First-principles data

Compound & Symmetry & Case & Theory & Remark & Result \\
\hline
Rb3UI2Cl6 & C2/m & - & r2SCAN+U & - & N$_{V}$ (300 K) 3e+20 per cm³; spacing between the uppermost valence band and the next one of like spin 0.05 eV; E$_{VBM}$ − E$_{VBM}$(opposite spin) 0.00 eV \\
GdScO$_{3}$(001) (Pnma)/NaCl(110) (Fm-3m), coincidence cell 3 & - & - & r2SCAN+rVV10 with HSE06 band edges & 4f levels left out & valence-band edge of the film above that of the substrate 1.49 eV; conduction-band edge of the film above that of the substrate 1.09 eV \\
HfSiO$_{4}$ & I4$_{1}$/amd & nearest-neighbor Ti$_{Hf}$–N$_{O}$ pair & HSE06 & - & E$_{b}$ (isolated defects minus complex) for Fermi level in the middle of the gap 0.66 eV; E$_{b}$ (isolated defects minus complex) for Fermi level at the conduction band minimum -1.11 eV; E$_{b}$ (isolated defects minus complex) for neutral defects 0.28 eV \\
TmWO$_{4}$Cl & P-1 & - & r²SCAN & - & ratio of bulk to shear moduli (K/G) 2.66; longitudinal sound velocity 4.19 km/s; S-wave velocity V$_{S}$ 2.10 km/s; average sound velocity 2.35 km/s; θ$_{D}$ 273 K; κ$_{L}$,min 0.71 W/(m K) \\